Computed values

Q: What does HSE06 give for In3Al2PSb4 (space group R3m, #160)?
A: The theoretical largest eigenvalue gap in the neighborhood of the Fermi level is 0.293 eV and the theoretical gap between the highest occupied and lowest unoccupied levels is 0.293 eV.

Q: What does HSE06 give for Ge_As (site 4 of 4) in Ga7AlP4As4 (space group P3m1, #156) (on 1 of 12 sublattice sites)?
A: The theoretical largest eigenvalue gap in the neighborhood of the Fermi level is 1.194 eV and the theoretical gap between the highest occupied and lowest unoccupied levels is 0.000 eV.

Q: What does DD-r²SCANH give for V_As^0 (site 3 of 5) in GaAl7As8 (space group Amm2, #38) (64-site supercell)?
A: The theoretical largest eigenvalue gap in the neighborhood of the Fermi level is 1.199 eV, the total spin magnetic moment of the cell is 1 μ_B and the maximum local spin moment is 0.149 μ_B.

In experiments on Ta2O5 (phase not stated), the band gap is 4.2 eV (300 K).
Task: estimate the AM05 result for Ta2O5 (space group Pmmn, #59).
Answer: theoretical largest eigenvalue gap in the neighborhood of the Fermi level 2.373 eV and theoretical gap between the highest occupied and lowest unoccupied levels 2.373 eV